When ZrTiInN (P-3m1) is calculated with r²SCAN, the absolute value of eQV_zz/h at the titanium nucleus is 10.7 MHz, the highest Ti NQR frequency is 2.30 MHz, the electric field gradient (EFG) V<sub>zz</sub> at indium nuclei is -24.1 ×10²¹ V/m², the quadrupole asymmetry parameter for indium is 0.00, the absolute value of eQV_zz/h at the indium nucleus is 450 MHz and the highest In NQR frequency is 74.9 MHz.

When CoRh<sub>2</sub>GeO<sub>6</sub> (R3, rhombohedral) is calculated with r2SCAN+U, the absolute value of eQV_zz/h at the germanium nucleus is 14.0 MHz and the highest Ge NQR frequency is 2.34 MHz.